Calculated properties

| Compound | Symmetry | Theory | Shear modulus [GPa] | Young's modulus [GPa] |
|---|---|---|---|---|
| Li$_2$O$_6$SiTe | No. 20 | r2SCAN+rVV10 | 49.6 | 130 |
| B$_2$Co$_2$NiZr | No. 65 | r2SCAN meta-GGA | 144 | 363 |